Simulation summary

cubic Ti4Ir7Si6 (Im-3m), Mg atom occupying a Ti lattice site (MgTi), 1 out of 8 by PBEsol -> substitution energy 0.67 eV